Simulation summary

PdAgTl₂F₆ in I4/m, #87 was studied in r2SCAN meta-GGA, where its energy above the convex hull equals 10 meV atom⁻¹, its E_coh equals 3.31 eV/atom, its DOS at the Fermi level equals 0.13 per eV per atom, its unrenormalized Sommerfeld coefficient γ0 equals 3.1 mJ/(mol K²), its ρ_calc equals 7.51 g/cm3 and its energy of formation including the spin-orbit interaction equals -1.632 eV/atom.
Within r2SCAN meta-GGA, GaNiY₂ in P4/mmm, #123 is found to have an energy above the convex hull of 87 meV atom⁻¹, an E_coh of 4.42 eV/atom, a DOS at the Fermi level of 0.49 per eV per atom, an unrenormalized Sommerfeld coefficient γ0 of 4.64 mJ/(mol K²) and a ρ_calc of 6.05 g/cm3.
Within r2SCAN meta-GGA, Ni₉CrGe₂ in P4/mmm, #123 is found to have an energy above the convex hull of 18 meV atom⁻¹, an E_coh of 4.57 eV/atom, a DOS at the Fermi level of 0.64 per eV per atom, an unrenormalized Sommerfeld coefficient γ0 of 18.2 mJ/(mol K²) and a ρ_calc of 9.14 g/cm3.
Y3Ga2 in P4/mbm was studied in r2SCAN meta-GGA, where its energy above the convex hull equals 30 meV atom⁻¹, its E_coh equals 4.23 eV/atom, its DOS at the Fermi level equals 0.77 per eV per atom, its unrenormalized Sommerfeld coefficient γ0 equals 9.05 mJ/(mol K²) and its ρ_calc equals 5.31 g/cm3.
Within r²SCAN+rVV10, Sr₄SbAsN in Cmcm, #63 is found to have an energy above the convex hull of 99 meV atom⁻¹, an E_coh of 3.75 eV/atom, a DOS at the Fermi level of 0.49 per eV per atom, an unrenormalized Sommerfeld coefficient γ0 of 8.12 mJ/(mol K²), a ρ_calc of 4.53 g/cm3 and an energy of formation including the spin-orbit interaction of -1.121 eV/atom.
SnIrZr₆ in Pm3̄, #200 was studied in r2SCAN meta-GGA, where its energy above the convex hull equals 74 meV atom⁻¹, its E_coh equals 5.99 eV/atom, its DOS at the Fermi level equals 1.23 per eV per atom, its unrenormalized Sommerfeld coefficient γ0 equals 23.28 mJ/(mol K²), its ρ_calc equals 8.51 g/cm3 and its energy of formation including the spin-orbit interaction equals -0.428 eV/atom.
Within r2SCAN meta-GGA, Hf6CoPt2 in Amm2 is found to have an energy above the convex hull of 90 meV atom⁻¹, an E_coh of 6.59 eV/atom, a DOS at the Fermi level of 0.86 per eV per atom, an unrenormalized Sommerfeld coefficient γ0 of 18.27 mJ/(mol K²), a ρ_calc of 14.7 g/cm3 and an energy of formation including the spin-orbit interaction of -0.574 eV/atom.
Within r2SCAN meta-GGA, AgRhSr₆ in P3̄1c, #163 is found to have an energy above the convex hull of 24 meV atom⁻¹, an E_coh of 2.55 eV/atom, a DOS at the Fermi level of 0.71 per eV per atom, an unrenormalized Sommerfeld coefficient γ0 of 13.44 mJ/(mol K²) and a ρ_calc of 3.45 g/cm3.
Y₆SbP₂Se₃ in C2/m, #12 was studied in r2SCAN meta-GGA, where its energy above the convex hull equals 25 meV atom⁻¹, its E_coh equals 5.39 eV/atom, its DOS at the Fermi level equals 0.31 per eV per atom, its unrenormalized Sommerfeld coefficient γ0 equals 8.9 mJ/(mol K²), its ρ_calc equals 5.35 g/cm3 and its energy of formation including the spin-orbit interaction equals -1.917 eV/atom.
Within r2SCAN meta-GGA, InVCo₂ in P4/mmm, #123 is found to have an energy above the convex hull of 24 meV atom⁻¹, an E_coh of 4.19 eV/atom, a DOS at the Fermi level of 0.50 per eV per atom, an unrenormalized Sommerfeld coefficient γ0 of 4.72 mJ/(mol K²) and a ρ_calc of 8.66 g/cm3.
LaPd3Ge2 in P63/mmc was studied in r2SCAN meta-GGA, where its energy above the convex hull equals 60 meV atom⁻¹, its E_coh equals 4.77 eV/atom, its DOS at the Fermi level equals 0.43 per eV per atom, its unrenormalized Sommerfeld coefficient γ0 equals 6.12 mJ/(mol K²) and its ρ_calc equals 8.91 g/cm3.
Zn₂AuRh in P4/mmm, #123 was studied in r2SCAN meta-GGA, where its energy above the convex hull equals 23 meV atom⁻¹, its E_coh equals 3.33 eV/atom, its DOS at the Fermi level equals 0.32 per eV per atom, its unrenormalized Sommerfeld coefficient γ0 equals 3.00 mJ/(mol K²), its ρ_calc equals 12.43 g/cm3 and its energy of formation including the spin-orbit interaction equals -0.387 eV/atom.
ordered Ni₂Ge₀.₅Si₀.₅ in Pnma, #62 was studied in r2SCAN meta-GGA, where its energy above the convex hull equals 9 meV atom⁻¹, its E_coh equals 4.92 eV/atom, its DOS at the Fermi level equals 0.22 per eV per atom, its unrenormalized Sommerfeld coefficient γ0 equals 1.53 mJ/(mol K²) and its ρ_calc equals 8.10 g/cm3.
La₈Sb₄AsTe₃ in R3̄m, #166 was studied in r²SCAN+rVV10, where its energy above the convex hull equals 18 meV atom⁻¹, its E_coh equals 5.19 eV/atom, its DOS at the Fermi level equals 0.40 per eV per atom, its unrenormalized Sommerfeld coefficient γ0 equals 15.0 mJ/(mol K²), its ρ_calc equals 6.33 g/cm3 and its energy of formation including the spin-orbit interaction equals -1.713 eV/atom.
Within r2SCAN meta-GGA, La₅Si₃O in P6₃/mcm, #193 is found to have an energy above the convex hull of 25 meV atom⁻¹, an E_coh of 5.31 eV/atom, a DOS at the Fermi level of 0.51 per eV per atom, an unrenormalized Sommerfeld coefficient γ0 of 10.89 mJ/(mol K²) and a ρ_calc of 5.66 g/cm3.
Cu₂CeCs₃Br₉ in P3̄m1, #164 was studied in r²SCAN+rVV10, where its energy above the convex hull equals 22 meV atom⁻¹, its E_coh equals 3.44 eV/atom, its DOS at the Fermi level equals 0.67 per eV per atom, its unrenormalized Sommerfeld coefficient γ0 equals 23.6 mJ/(mol K²) and its ρ_calc equals 4.83 g/cm3.
Re₄Si₇ in Cm, #8 was studied in r2SCAN meta-GGA, where its energy above the convex hull equals 0.0 meV atom⁻¹, its E_coh equals 6.13 eV/atom, its DOS at the Fermi level equals 0.017 per eV per atom, its unrenormalized Sommerfeld coefficient γ0 equals 0.4 mJ/(mol K²), its ρ_calc equals 10.39 g/cm3 and its energy of formation including the spin-orbit interaction equals -0.386 eV/atom.
Within r2SCAN meta-GGA, Al₇MgSr₂ in P4̄m2, #115 is found to have an energy above the convex hull of 0.0 meV atom⁻¹, an E_coh of 3.29 eV/atom, a DOS at the Fermi level of 0.22 per eV per atom, an unrenormalized Sommerfeld coefficient γ0 of 5.2 mJ/(mol K²) and a ρ_calc of 2.82 g/cm3.
Al₃Mo₂Y₄C₃ in C2/c, #15 was studied in r2SCAN meta-GGA, where its energy above the convex hull equals 76 meV atom⁻¹, its E_coh equals 5.54 eV/atom, its DOS at the Fermi level equals 0.46 per eV per atom, its unrenormalized Sommerfeld coefficient γ0 equals 13.0 mJ/(mol K²) and its ρ_calc equals 5.18 g/cm3.
Au₃Cs₅H in I4/mcm, #140 was studied in r2SCAN meta-GGA, where its energy above the convex hull equals 28 meV atom⁻¹, its E_coh equals 2.06 eV/atom, its DOS at the Fermi level equals 0.43 per eV per atom, its unrenormalized Sommerfeld coefficient γ0 equals 9.09 mJ/(mol K²), its ρ_calc equals 5.56 g/cm3 and its energy of formation including the spin-orbit interaction equals -0.253 eV/atom.
Within r2SCAN meta-GGA, BiTi₆N in R3̄m, #166 is found to have an energy above the convex hull of 74 meV atom⁻¹, an E_coh of 4.96 eV/atom, a DOS at the Fermi level of 0.68 per eV per atom, an unrenormalized Sommerfeld coefficient γ0 of 12.88 mJ/(mol K²), a ρ_calc of 6.45 g/cm3 and an energy of formation including the spin-orbit interaction of -0.552 eV/atom.
PtNbTi₂ in Ama2, #40 was studied in r2SCAN meta-GGA, where its energy above the convex hull equals 0.0 meV atom⁻¹, its E_coh equals 6.02 eV/atom, its DOS at the Fermi level equals 0.59 per eV per atom, its unrenormalized Sommerfeld coefficient γ0 equals 5.56 mJ/(mol K²), its ρ_calc equals 9.75 g/cm3 and its energy of formation including the spin-orbit interaction equals -0.660 eV/atom.
Sn₄Sr₅ in C2/m, #12 was studied in r2SCAN meta-GGA, where its energy above the convex hull equals 24 meV atom⁻¹, its E_coh equals 3.20 eV/atom, its DOS at the Fermi level equals 0.27 per eV per atom, its unrenormalized Sommerfeld coefficient γ0 equals 5.76 mJ/(mol K²), its ρ_calc equals 4.68 g/cm3 and its energy of formation including the spin-orbit interaction equals -0.758 eV/atom.
Within r2SCAN meta-GGA, AlNi₉Hf₂ in P4/mmm, #123 is found to have an energy above the convex hull of 11 meV atom⁻¹, an E_coh of 5.31 eV/atom, a DOS at the Fermi level of 0.38 per eV per atom, an unrenormalized Sommerfeld coefficient γ0 of 10.7 mJ/(mol K²), a ρ_calc of 10.49 g/cm3 and an energy of formation including the spin-orbit interaction of -0.468 eV/atom.